First-principles data

- DyHS (P-6m2, No. 187): self-consistent phonons (a learned potential corrected by PBEsol, on DFT's structure as the potential relaxed it when warm) F_vib(300 K) from SCPH with a PBEsol-corrected MLIP 60.1 meV atom⁻¹, volume per atom at 300 K (SCPH, PBEsol-corrected ML potential) 14.71 Å³/atom, degree of anharmonicity at 300 K from SCPH with a PBEsol-corrected machine-learning potential 0.27